PmScO3 (Pnma)
functional: DFT (r2SCAN)
remark: 4f moments left out
total magnetic moment per formula unit: 0.00 μB

Li8CrO6 (R-3, No. 148)
functional: PBE+U
remark: another spin order may be lower
net magnetic moment: 2.00 μB per formula unit

BaSr3Ti4O12 (Im-3m)
functional: r²SCAN+rVV10
net moment: 0.00 μB per formula unit

GdYH2Br4 (P-6m2, No. 187)
functional: r²SCAN+rVV10
magnetic moment: 0.00 μB per formula unit

PbGeO3 (R-3, No. 148)
functional: DFT (r2SCAN)
magnetic moment per formula unit: 0.00 μB

Hg2GeF6 (R3m, No. 160)
functional: r²SCAN+rVV10
net magnetic moment: 0.00 μB per formula unit

La3AlTe6 (Cmc21, No. 36)
functional: DFT (r2SCAN)
total magnetic moment per formula unit: 0.00 μB

Ba3(BO3)2 (Cmc21, No. 36)
functional: DFT (r2SCAN)
total magnetic moment: 0.00 μB/formula unit

Mn4OS3 (R3m, No. 160)
functional: DFT-PBE
total spin moment per formula unit: 10.0 μB

CrFeCo4 (P-1, No. 2)
functional: DFT-PBEsol
remark: doubtful; another spin order may be lower
net moment: 2.99 μB per formula unit

NiCo2Pt (P4/mmm)
functional: r²SCAN+rVV10
net magnetic moment per formula unit: 5.07 μB

W2V2SSe7 (P3m1, No. 156)
functional: hybrid DFT (HSE06)
remark: another spin order may be lower
net moment per formula unit: 2.02 μB